Calculated properties

## Cs3Al11O18 (P-3m1)
r2SCAN meta-GGA results
volume: 12.4 Å³ per atom

## La5Pt2O12 (#12)
r2SCAN meta-GGA results
log moment slope with log volume: 0.05
hydrostatic bulk modulus: 136 GPa

## amorphous Si0.42Ti0.32Ge0.26O2
r²SCAN+rVV10 results
remark: a learned potential made the glass; this method failed its lab check; its conductivities tend to be low
Allen-Feldman thermal conductivity (600 K): 0.938 W/(m K)

## Eu5Mn2O12 (#12)
r2SCAN meta-GGA results
nearest neighbours (Mn–O): 1.88 Å
nearest neighbours (Eu–O): 2.31 Å

## Li5TaO5 (C2/m)
r2SCAN meta-GGA results
depth of the self-trapped electron's level: 1.05 eV
electron self-trapping energy: 0.42 eV
depth of the level of an electron self-trapped on Ta: 1.05 eV

## P63mc ZnO(0001)A on P-3m1 Tm2O2S(0001)
r²SCAN+rVV10 results
work of separation: 1.98 J/m²
shortest distance across: 1.98 Å
interface dipole: 1.00 eV

## NpAlGa (P6/mmm), P6/mmm order with 20% unlike pairs
HISS results
density of states within about 0.4 eV of the Fermi level: 0.499 states/eV per atom
spin polarisation near the Fermi level: 18.66 %
largest spin moment on one atom: 3.781 μB

## Cs2EuP4O12 (#82)
r2SCAN meta-GGA results
energy above hull: 18 meV/atom
cohesive energy: 5.26 eV/atom
density: 3.78 g/cm³

## Ti5S8 (#8)
r²SCAN+rVV10 results
density: 3.50 g/cm³

## Ti2W4CN5 (P3m1)
r2SCAN meta-GGA results
density of states within about 0.4 eV of the Fermi level: 0.413 states/eV per atom

## BiMgVO5 (P21/c), holes
r²SCAN + SOC results
highest power factor over relaxation time (300 K): 15 ×10¹⁰ W/(m K² s)
highest power factor over relaxation time (600 K): 18 ×10¹⁰ W/(m K² s)
highest power factor over relaxation time (900 K): 18 ×10¹⁰ W/(m K² s)

## YbNiH3 (#221)
r2SCAN meta-GGA results
mean Bader charge (Yb): 1.47 e
mean Bader charge (Ni): -0.06 e
mean Bader charge (H): -0.47 e

## Li3GaSiO5 (#33), T = 300 K
r2SCAN meta-GGA results
cubic forces at classical thermal displacements percent of harmonic: 16
four phonon percent of heat carrying phonons scattering: 4
tunnelling percent of conductivity: 4

## Na2LaHoTe4 (#10)
r²SCAN+rVV10 shifted to the HSE06 gap results
remark: 4f levels left out
calculated onset above band gap: 0.80 eV
onset of direct absorption at 10 per μm: 2.83 eV
direct absorption at 589 nm: 0.029 per μm
efficiency of an ideal solar cell 0.5 μm thick by direct absorption: 7.1 %

## In3NpBr6 (#14)
r²SCAN+U results
energy above hull: 37 meV/atom
density: 4.76 g/cm³

## SrZnSi (#194)
r2SCAN meta-GGA results
quadrupole coupling size (Zn): 35.2 MHz
highest NQR line (Zn): 10.6 MHz
field gradient Vzz (Si): -0.44 ×10²¹ V/m²
field gradient's asymmetry (Si): 0.00